{"formula": "intermetallic TiIr4Ga3", "sg": "Pmma", "xc": "r2SCAN meta-GGA", "reflectivity (450 nm) [%]": 46, "reflectivity (550 nm) [%]": 47, "reflectivity (633 nm) [%]": 53, "reflectivity (650 nm) [%]": 53}
{"formula": "ordered HgSn0.5Ge0.5As2", "sg": "I-4", "xc": "r2SCAN+rVV10", "reflectivity (450 nm) [%]": 40, "reflectivity (550 nm) [%]": 37, "reflectivity (633 nm) [%]": 41, "reflectivity (650 nm) [%]": 42}
{"formula": "intermetallic La3Cu3Al8", "sg": "Immm", "xc": "r2SCAN meta-GGA", "reflectivity (450 nm) [%]": 62, "reflectivity (550 nm) [%]": 59, "reflectivity (633 nm) [%]": 59, "reflectivity (650 nm) [%]": 60}
{"formula": "SrAu2Ga2", "sg": "I4/mmm", "xc": "r2SCAN meta-GGA", "reflectivity (450 nm) [%]": 65, "reflectivity (550 nm) [%]": 68, "reflectivity (633 nm) [%]": 72, "reflectivity (650 nm) [%]": 71}
{"formula": "intermetallic Rh2Ga3", "sg": "P-3m1", "xc": "r2SCAN meta-GGA", "reflectivity (450 nm) [%]": 42, "reflectivity (550 nm) [%]": 52, "reflectivity (633 nm) [%]": 50, "reflectivity (650 nm) [%]": 48}
{"formula": "intermetallic Ca3Ag3In8", "sg": "Immm", "xc": "r2SCAN meta-GGA", "reflectivity (450 nm) [%]": 66, "reflectivity (550 nm) [%]": 64, "reflectivity (633 nm) [%]": 63, "reflectivity (650 nm) [%]": 64}
{"formula": "Sn6PTe3S2", "sg": "C2/m", "xc": "r2SCAN+rVV10", "reflectivity (450 nm) [%]": 67, "reflectivity (550 nm) [%]": 68, "reflectivity (633 nm) [%]": 69, "reflectivity (650 nm) [%]": 68}
{"formula": "barium indium germanide Ba2In3Ge2", "sg": "C2/m", "xc": "r2SCAN meta-GGA", "reflectivity (450 nm) [%]": 56, "reflectivity (550 nm) [%]": 61, "reflectivity (633 nm) [%]": 61, "reflectivity (650 nm) [%]": 61}
{"formula": "intermetallic La2Ni2Al", "sg": "C2/c", "xc": "r2SCAN meta-GGA", "reflectivity (450 nm) [%]": 58, "reflectivity (550 nm) [%]": 56, "reflectivity (633 nm) [%]": 57, "reflectivity (650 nm) [%]": 57}
{"formula": "AgIn2S4", "sg": "Fd-3m", "xc": "r2SCAN meta-GGA", "reflectivity (450 nm) [%]": 17, "reflectivity (550 nm) [%]": 12, "reflectivity (633 nm) [%]": 11, "reflectivity (650 nm) [%]": 11}
{"formula": "yttrium iridium boride YIr4B4", "sg": "P4_2/n", "xc": "r2SCAN meta-GGA", "reflectivity (450 nm) [%]": 45, "reflectivity (550 nm) [%]": 48, "reflectivity (633 nm) [%]": 47, "reflectivity (650 nm) [%]": 47}
{"formula": "intermetallic CeNi5", "sg": "P6/mmm", "xc": "r2SCAN meta-GGA", "reflectivity (450 nm) [%]": 60, "reflectivity (550 nm) [%]": 63, "reflectivity (633 nm) [%]": 64, "reflectivity (650 nm) [%]": 64}
{"formula": "intermetallic Sc3NiCu2", "sg": "Cmmm", "xc": "r2SCAN meta-GGA", "reflectivity (450 nm) [%]": 33, "reflectivity (550 nm) [%]": 34, "reflectivity (633 nm) [%]": 42, "reflectivity (650 nm) [%]": 45}
{"formula": "intermetallic MgCu5", "sg": "C2/m", "xc": "r2SCAN meta-GGA", "reflectivity (450 nm) [%]": 50, "reflectivity (550 nm) [%]": 67, "reflectivity (633 nm) [%]": 84, "reflectivity (650 nm) [%]": 87}
{"formula": "intermetallic TaCrIr2", "sg": "I4/mmm", "xc": "r2SCAN meta-GGA", "reflectivity (450 nm) [%]": 56, "reflectivity (550 nm) [%]": 55, "reflectivity (633 nm) [%]": 55, "reflectivity (650 nm) [%]": 55}
{"formula": "V6CP2", "sg": "C2/m", "xc": "r2SCAN meta-GGA", "reflectivity (450 nm) [%]": 54, "reflectivity (550 nm) [%]": 56, "reflectivity (633 nm) [%]": 58, "reflectivity (650 nm) [%]": 58}